DFT results

compound; space group; functional; result; expt.
monoclinic Cu2HgSiTe2S2; C2; r2SCAN; "band gap pressure coefficient 42.4 meV/GPa; calculated hydrostatic deformation potential of the gap (dE_g/dlnV) -2.69 eV; calculated derivative of the smallest direct gap with respect to ln V -2.69 eV; bulk modulus (K) 63.4 GPa"; -
tetragonal LaPd2F11; I4/mcm; r2SCAN; "band gap pressure coefficient 6.8 meV/GPa; calculated hydrostatic deformation potential of the gap (dE_g/dlnV) -0.52 eV; calculated derivative of the smallest direct gap with respect to ln V -0.71 eV; bulk modulus (K) 76.5 GPa"; -
triclinic AgRhF6; P-1; r2SCAN; "band gap pressure coefficient 1.7 meV/GPa; calculated hydrostatic deformation potential of the gap (dE_g/dlnV) -0.05 eV; calculated derivative of the smallest direct gap with respect to ln V -0.24 eV; d ln M/d ln V 0.00; bulk modulus (K) 27.2 GPa"; -
monoclinic Sr2LaGa11O20; Cm; r2SCAN; "band gap pressure coefficient 29.8 meV/GPa; calculated hydrostatic deformation potential of the gap (dE_g/dlnV) -3.38 eV; calculated derivative of the smallest direct gap with respect to ln V -3.18 eV; bulk modulus (K) 113 GPa"; -
C8H10F3N3O3; P-1; r²SCAN+rVV10; "band gap pressure coefficient -135 meV/GPa; calculated hydrostatic deformation potential of the gap (dE_g/dlnV) 1.69 eV; calculated derivative of the smallest direct gap with respect to ln V 1.71 eV; bulk modulus (K) 12.5 GPa"; -
SrGdCuSe3; Pnma; r²SCAN+rVV10; "band gap pressure coefficient -16.1 meV/GPa; calculated hydrostatic deformation potential of the gap (dE_g/dlnV) 0.84 eV; calculated derivative of the smallest direct gap with respect to ln V 0.84 eV; d ln M/d ln V 0.01; bulk modulus (K) 52.2 GPa"; -
orthorhombic C6H2K2N2O4; Pnma; r²SCAN+rVV10; "band gap pressure coefficient -12.4 meV/GPa; calculated hydrostatic deformation potential of the gap (dE_g/dlnV) 0.35 eV; calculated derivative of the smallest direct gap with respect to ln V 0.35 eV; bulk modulus (K) 28.0 GPa"; -
triclinic C3H4BN2Cl3; P-1; r²SCAN+rVV10; "band gap pressure coefficient -136 meV/GPa; calculated hydrostatic deformation potential of the gap (dE_g/dlnV) 1.83 eV; calculated derivative of the smallest direct gap with respect to ln V 1.38 eV; bulk modulus (K) 13.5 GPa"; -
CaCO3·6H2O; C2/c; r²SCAN+rVV10; "band gap pressure coefficient 173 meV/GPa; calculated hydrostatic deformation potential of the gap (dE_g/dlnV) -6.55 eV; calculated derivative of the smallest direct gap with respect to ln V -6.69 eV; bulk modulus (K) 37.8 GPa"; -
cubic molybdenum(IV) oxide (MoO2); Fm-3m; r²SCAN+U; "band gap pressure coefficient 14.2 meV/GPa; calculated hydrostatic deformation potential of the gap (dE_g/dlnV) -4.11 eV; calculated derivative of the smallest direct gap with respect to ln V -3.44 eV; d ln M/d ln V 0.38; bulk modulus (K) 289 GPa"; -
tetragonal BaAg2GeS4; I-42m; r2SCAN; "band gap pressure coefficient -9.7 meV/GPa; calculated hydrostatic deformation potential of the gap (dE_g/dlnV) 0.47 eV; calculated derivative of the smallest direct gap with respect to ln V 3.30 eV; bulk modulus (K) 48.3 GPa"; -
C9H15BN8; P-1; r²SCAN+rVV10; "band gap pressure coefficient -129 meV/GPa; calculated hydrostatic deformation potential of the gap (dE_g/dlnV) 1.64 eV; calculated derivative of the smallest direct gap with respect to ln V 1.64 eV; bulk modulus (K) 12.7 GPa"; -
trigonal Cs2NaCoH6; P-3m1; r2SCAN; "band gap pressure coefficient 73.1 meV/GPa; calculated hydrostatic deformation potential of the gap (dE_g/dlnV) -0.95 eV; calculated derivative of the smallest direct gap with respect to ln V -0.92 eV; bulk modulus (K) 13.0 GPa"; -
beta-beryllia; -; r2SCAN; "band gap pressure coefficient 44.1 meV/GPa; calculated hydrostatic deformation potential of the gap (dE_g/dlnV) -9.33 eV; calculated derivative of the smallest direct gap with respect to ln V -9.45 eV; bulk modulus (K) 211 GPa"; BeO (P63mc): bulk modulus = 220 GPa (room temperature or extrapolated to static limit)
monoclinic Zr2Se3S3; Pm; r²SCAN+rVV10; "band gap pressure coefficient -49.6 meV/GPa; calculated hydrostatic deformation potential of the gap (dE_g/dlnV) 1.64 eV; calculated derivative of the smallest direct gap with respect to ln V 1.10 eV; bulk modulus (K) 33.1 GPa"; -
YBiO3; R3c; r2SCAN; "band gap pressure coefficient -22.1 meV/GPa; calculated hydrostatic deformation potential of the gap (dE_g/dlnV) 1.01 eV; calculated derivative of the smallest direct gap with respect to ln V 1.70 eV; bulk modulus (K) 45.9 GPa"; -